Simulation summary

| crystal | symmetry | case | theory | splitting of the conduction edge between the spins by G0W0 from HSE06 [eV] | splitting of the valence edge between the spins by G0W0 from HSE06 [eV] |
|---|---|---|---|---|---|
| Ag2RuCO2F6 | P-1 | start: HSE06 | G0W0@HSE06 | 0.00 | 0.00 |